First-principles data

AlTi₄N₅ (aluminum titanium nitride) in R-3m, No. 166 by a learned potential, on a structure that the potential relaxed and DFT didn't → MLIP-relaxed volume (no DFT relaxation) 9.18 Å3/atom, energy of formation ΔEf from a machine-learned interatomic potential at the geometry optimized with that potential rather than DFT -1.684 eV atom⁻¹, ML-potential decomposition energy (negative if stable, structure relaxed by the potential and not by DFT) 78 meV per atom
YPt3 on SiGe(001) by r2SCAN with HSE06 band edges (remark: this method failed its lab check) → n-type Schottky barrier height 0.64 eV, p-type Schottky barrier height 0.40 eV
Hf₈Sb₂As in C2/m, No. 12 by r2SCAN meta-GGA → DOS(EF) (with SOC) 0.63 per eV per atom
MnInAs in P4/nmm by r2SCAN meta-GGA → mass per unit volume 5.71 g/cm³, energy above the convex hull of competing phases 112 meV per atom, E_coh per atom 3.05 eV atom⁻¹, electronic density of states at the Fermi level N(EF) 0.20 per eV per atom
ZrNi₅ intermetallic in Cmmm, No. 65 by r2SCAN meta-GGA → V/N 12.0 Å3/atom
fluorite-type BaF₂ by rev-vdW-DF2 → theoretical Eg (direct) 6.67 eV [observed: smallest direct gap 11.0 eV (fluorite, single crystal, Γ15-Γ1 interband transition, above exciton peak, reflection spectra)]
Y₂Zn₂Se (yttrium zinc selenide) in R-3m, No. 166 by r2SCAN meta-GGA → density of states at the Fermi energy 0.76 per eV per atom
CsNpF₆ (cesium neptunium fluoride) in R-3, No. 148 by r2SCAN+U → magnetic polarization J 0.15 T
SrCaPb₂TeS₃ in Pm, No. 6 by r2SCAN+rVV10 → E_form -1.47 eV atom⁻¹
ordered Cd₀.₇₅Hg₀.₂₅Te in P3m1, No. 156 by r2SCAN meta-GGA → lowest optical phonon frequency at Γ (imaginary shown as negative) 19.84 cm-1, average κL at 300 K 1.882 W/m·K, basal-plane (⊥ c) lattice thermal conductivity at T = 300 K 2.005 W/m·K, c-axis lattice thermal conductivity at 300 K 1.636 W/m·K, average κL at 300 K (isotopically pure) 1.896 W/m·K
CsAg₂I₃ (cesium silver iodide) in Pnma, No. 62 by r2SCAN+rVV10 → phonon contribution to the Helmholtz free energy (T = 50 K) 9 meV per atom, phonon contribution to the Helmholtz free energy (T = 100 K) -4 meV per atom, phonon contribution to the Helmholtz free energy (T = 200 K) -46 meV per atom, phonon contribution to the Helmholtz free energy (T = 298 K) -100 meV per atom, phonon contribution to the Helmholtz free energy (T = 600 K) -310 meV per atom, phonon contribution to the Helmholtz free energy (T = 1000 K) -649 meV per atom
Zn2CrSbO6 in P21/m by r2SCAN+U → magnetic moment on the chromium atom 2.46 μB
Co₃GaGe₂ (cobalt gallium germanide) in P6/mmm, No. 191 by PBEsol+DMFT at 600 K with a fixed double counting, paramagnetic → DMFT bandgap Eg in the PM phase 0.0 eV, DMFT mass renormalization 1.57, DMFT electronic specific heat coefficient per formula unit 18.1 mJ/(mol K²), largest DMFT instantaneous local moment m_inst along the spin quantisation axis 1.40 μB, maximum persistent local magnetic moment along one axis in the paramagnetic state (DMFT) 0.29 μB
La₂Rh₃Au₄ intermetallic in Fmmm, No. 69 by r2SCAN meta-GGA → density of states at the Fermi energy 0.58 per eV per atom
Sc₂Ta₃Ge₄ (scandium tantalum germanide) in Pnma, No. 62 by r2SCAN, harmonic → lowest zone-centre optical mode frequency calculated with r2SCAN (negative if imaginary) 59 cm-1, r2SCAN maximum zone-center phonon frequency without the nonanalytic correction 288 cm-1, lowest phonon frequency at cell-doubling wave vectors from r2SCAN (negative values denote imaginary modes) 35 cm-1, r2SCAN most negative phonon frequency (0 if no imaginary modes) 0 cm-1, maximum phonon frequency (r2SCAN) 288 cm-1, r²SCAN mean phonon frequency 181 cm-1
Ca₂Mg₂GeSi in P4mm, No. 99, vacancy on the silicon sublattice (VSi), under the most favorable growth conditions for the defect by r2SCAN with HSE06 band edges (remark: further charges may be stable) → formation energy at the VBM for charge state +2 0.93 eV, formation energy at the VBM for charge state +1 1.38 eV, formation energy at the VBM for charge state 0 1.87 eV
CoCr₂Se₄ (cobalt chromium selenide) in C2/m, No. 12, (100) face, outermost layer half a layer of Co, subsurface Se by r2SCAN meta-GGA → site-projected magnetic moment of the outermost Co atoms 2.19 μB, site-projected magnetic moment of the outermost Cr atoms 2.79 μB
Bi4Ta3O14 in C2/c by r2SCAN meta-GGA → DOS(EF) (with SOC) 0.26 per eV per atom
SrIn₂SnO₆ (strontium indium tin oxide) in R-3, No. 148 by r2SCAN meta-GGA → 298 K rms displacement ⟨u_c²⟩^(1/2) of strontium atoms 0.074 Å, rms displacement of Sr perpendicular to c at 298 K 0.100 Å, 298 K rms displacement ⟨u_c²⟩^(1/2) of indium atoms 0.086 Å, rms displacement of In perpendicular to c at 298 K 0.061 Å, 298 K rms displacement ⟨u_c²⟩^(1/2) of tin atoms 0.082 Å, rms displacement of Sn perpendicular to c at 298 K 0.056 Å
RbLiSnSe₂ (rubidium lithium tin selenide) in C2/m, No. 12 by r2SCAN+rVV10 → conduction-band density-of-states effective mass 0.69 m_e, effective density of states at the conduction band edge at 300 K 1.4e+19 per cm³, energy difference between the first and second conduction bands 0.58 eV, hole effective mass mh* 2.5 m_e, hole density-of-states effective mass 5.3 m_e, effective density of states in the valence band at 300 K 3e+20 per cm³
Cd₄At₇Cl in P1, No. 1 by GGA-PBEsol → me* 0.18 m_e
K2Fe(SO4)2·6H2O in P21/c by r2SCAN+U → energy above the convex hull 0.0 meV per atom, mass per unit volume 2.20 g/cm³ [observed: density 2.169 g/cm³ (monoclinic)]
Y₂Pd₃Ga₄Al intermetallic in P-4m2, No. 115 by r2SCAN meta-GGA → density of states at the Fermi energy 0.51 per eV per atom
SrCu₂F₈ (strontium copper fluoride) in C2/m, No. 12 by r2SCAN+rVV10 → c-axis hole mass mh,c 1.2 m_e